| Compound | Symmetry | Method | Remark | Result |
|---|---|---|---|---|
| Ti₂Co₃Ir₃ | No. 166 | MACE-MPA-0 (machine-learned potential) | - | conventional cell volume (hexagonal axes) 320.3 Å³; number of formula units Z 3 |
| CuSn₃O₄ | No. 99 | PBE+D3(BJ) | - | conventional cell volume (8 atoms) 131.1 Å³; volume per atom 16.38 Å³ |
| CsK₄Br₅ | No. 71 | r2SCAN+rVV10 | - | conventional cell volume 751.0 Å³; number of formula units Z 2 |
| Ti4NbC3N2 | C2/m | r2SCAN | - | conventional cell volume (Z = 2) 202.2 Å³ |
| MoB2 | I41/amd | r2SCAN | - | conventional cell volume (Z = 4) 104.0 Å³; volume per atom 8.670 Å³ |
| Ta2VO6 | Cmmm | PBE | - | conventional cell volume 417.7 Å³; number of formula units Z 4 |
| Heusler ScNi₂In | - | PBE | - | conventional cell volume 248.4 Å³; number of formula units Z 4 |
| La₂Ir₂Pd | No. 12 | r2SCAN | - | conventional cell volume (10 atoms) 218.8 Å³ |
| Lu₆TeO₁₂ | No. 148 | PBEsol | - | conventional cell volume (hexagonal axes, Z = 3) 728.1 Å³ |
| ordered In₀.₅Al₀.₅S | No. 62 | r2SCAN+rVV10 | - | conventional cell volume 379.5 Å³; number of atoms in the cell 16; volume per atom 23.72 Å³ |
| Fe₃Al₁₃ | No. 161 | r2SCAN | - | conventional cell volume (hexagonal axes) 1370 Å³; number of formula units Z 6 |
| Sc₃PdAl₃Sn₂ | No. 189 | r2SCAN | - | conventional cell volume 176.2 Å³; number of formula units Z 1; volume per atom 19.58 Å³ |
| BaMg₂PAs | No. 156 | PET-OMat-S (machine-learned potential) | - | conventional cell volume (Z = 1) 132.7 Å³ |
| NbRe₃ | No. 131 | r2SCAN+SOC | - | conventional cell volume 124.4 Å³; number of formula units Z 2 |
| PbSrGe₂O₆ | No. 123 | r2SCAN | - | conventional cell volume (Z = 1) 111.7 Å³ |
| CsSi₄(SeH)₃Se₇ | No. 2 | r2SCAN+rVV10 | - | conventional cell volume (Z = 2) 940.0 Å³; volume per atom 26.11 Å³ |
| Mg₂PuIrO₈ | No. 65 | r2SCAN | - | conventional cell volume 275.3 Å³; number of formula units Z 2; volume per atom 11.47 Å³ |
| LiB3O5 | P212121 | r2SCAN | - | conventional cell volume (Z = 4) 265.3 Å³ |
| Ti₃Cr₅ | No. 229 | PBEsol | doubtful | conventional cell volume (16 atoms) 204.9 Å³; volume per atom 12.81 Å³ |
| ordered Si₀.₅Ge₀.₅ | No. 51 | GFN1-xTB (tight binding) | - | conventional cell volume 92.39 Å³; number of atoms in the cell 4 |
| Sr₃NbFe₂S₉ | No. 164 | PET-OMat-S (machine-learned potential) | - | conventional cell volume (15 atoms) 317.8 Å³ |
| rock-salt CrN | Fm-3m | r2SCAN+U | - | conventional cell volume (8 atoms) 72.32 Å³; volume per atom 9.040 Å³ |
| YFeRh4Ga2 | P4/mmm | r2SCAN | - | conventional cell volume (8 atoms) 119.3 Å³; volume per atom 14.91 Å³ |
| Cs₄AgNi₂AuO₈ | No. 8 | r2SCAN+U | - | conventional cell volume (Z = 2) 744.0 Å³ |